Simulation summary

Crystal; Space group; Case; Method; Third- to second-order force ratio F_3/F_2 in percent at classical thermal displacements; Four-phonon scattering as a percentage of all scattering of heat-carrying phonons; Percentage of κ_lat carried by phonon coherences
BiRuS; #14; 600 K; r2SCAN; 18; 4; 1
rhombohedral graphite (carbon); -; 600 K; r2SCAN+rVV10; 11; 9; 0.00